Compound; Space group; Theory; Result
CaInGe; P6̄2m, #189; r2SCAN; "elastic constant C11 78.9 GPa; elastic constant C12 39.8 GPa; elastic constant C13 31.1 GPa; elastic constant C33 85.1 GPa; elastic constant C44 13.6 GPa"
YbTl3; Pm-3m; r2SCAN; "elastic constant C11 54.8 GPa; elastic constant C12 33.4 GPa; elastic constant C44 20.7 GPa"
Nb6Mo5Ir; Immm; r2SCAN; "elastic constant C11 356 GPa; elastic constant C12 143 GPa; elastic constant C13 201 GPa; elastic constant C22 417 GPa; elastic constant C23 140 GPa; elastic constant C33 362 GPa"
CoPt₂; P3̄m1, #164; r2SCAN; "elastic constant C11 436 GPa; elastic constant C12 168 GPa; elastic constant C13 144 GPa; elastic constant C33 339 GPa; elastic constant C44 57.6 GPa; elastic constant C14 -14.3 GPa"
Sr₂LaBiO₆; C2/m, #12; r2SCAN; elastic constant C46 -9.6 GPa
SbS2; C2/m; r2SCAN+rVV10; elastic constant C46 1.4 GPa
C₄H₁₂AlN; P2₁/c, #14; r2SCAN+rVV10; "elastic constant C11 17.6 GPa; elastic constant C12 5.8 GPa; elastic constant C13 4.3 GPa; elastic constant C22 16.0 GPa; elastic constant C23 4.2 GPa; elastic constant C33 16.4 GPa"
Al₂Si₂O₅(OH)₄; Cc, #9; r2SCAN+rVV10; elastic constant C46 2.1 GPa
Sc₂Co₅B₄; Fmmm, #69; r2SCAN; "elastic constant C44 122 GPa; elastic constant C55 127 GPa; elastic constant C66 121 GPa"
α-AlF₃; -; r2SCAN; "elastic constant C11 119 GPa; elastic constant C12 -44.4 GPa; elastic constant C13 34.3 GPa; elastic constant C33 190 GPa; elastic constant C44 86.4 GPa; elastic constant C14 -32.0 GPa"
LaPtZnAl₂; P4/nmm, #129; r2SCAN; "elastic constant C11 151 GPa; elastic constant C12 54.1 GPa; elastic constant C13 80.6 GPa; elastic constant C33 145 GPa; elastic constant C44 47.0 GPa; elastic constant C66 25.5 GPa"
Ca₂MnPt₇P₃; I4̄m2, #119; r2SCAN; "elastic constant C11 235 GPa; elastic constant C12 118 GPa; elastic constant C13 130 GPa; elastic constant C33 244 GPa; elastic constant C44 58.2 GPa; elastic constant C66 55.3 GPa"
TiTa2W3; P4/mmm; r2SCAN; "elastic constant C11 335 GPa; elastic constant C12 182 GPa; elastic constant C13 189 GPa; elastic constant C33 326 GPa; elastic constant C44 57.6 GPa; elastic constant C66 61.5 GPa"
Zr₂CoGe₂; C2/m, #12; r2SCAN; elastic constant C46 -1.1 GPa
Sc₄CoRu₃; I4/mmm, #139; r2SCAN; "elastic constant C11 208 GPa; elastic constant C12 114 GPa; elastic constant C13 77.1 GPa; elastic constant C33 229 GPa; elastic constant C44 47.9 GPa; elastic constant C66 83.9 GPa"
La3Ni2Sn4; C2/m; r2SCAN; elastic constant C46 4.1 GPa